{"compound": "monoclinic Na2Bi(AsO4)(CO3)", "space_group": "P21/m", "method": "r²SCAN", "E_above_hull [meV atom⁻¹]": 15, "E_coh per atom [eV per atom]": 4.55, "D_calc [g/cm3]": 4.17, "ΔEf with SOC [eV per atom]": -1.610}
{"compound": "tetragonal Ba2CrZrO6", "space_group": "I4/mmm", "method": "r²SCAN+U", "volume [Å^3/atom]": 13.3}
{"compound": "Ca2RhSn6", "space_group": "Amm2", "method": "r²SCAN", "absorption cross section per particle volume (C_abs/V) for a small sphere immersed in water, 400 to 700 nm [μm²/μm³]": 21, "absorption cross section per particle volume (C_abs/V) for a small sphere immersed in water, 700 to 1350 nm [μm²/μm³]": 5.0}
{"compound": "orthorhombic Zr2VAlN2", "space_group": "Imm2", "method": "PBEsol+DMFT", "largest lasting magnetic moment of any d shell in the paramagnetic regime [μB]": 0.501, "highest instantaneous on-site magnetic moment of the d electrons [μB]": 1.944, "quasiparticle mass enhancement factor m*/mb": 1.276}
{"compound": "Ca2LaAl6", "space_group": "P6/mmm", "method": "r²SCAN", "ρλ figure of merit along the worst transport axis [×10⁻¹⁶ Ω m²]": 24.3}
{"compound": "monoclinic MoGeAs", "space_group": "C2/m", "method": "r²SCAN", "450 nm reflectance [%]": 50, "550 nm reflectance [%]": 48, "633 nm reflectance [%]": 46, "650 nm reflectance [%]": 45}
{"compound": "tetragonal Fe6GaMg", "space_group": "P4/mmm", "method": "SevenNet-0 (machine-learned potential)", "lowest Γ-point phonon frequency excluding acoustic modes (imaginary reported as negative) [cm⁻¹]": -69.59}
{"compound": "tetragonal BaAg4Al4", "space_group": "P42/nmc", "method": "r²SCAN", "Re(ε) at 633 nm": -4.4, "imaginary relative permittivity (2nk) at 633 nm": 24}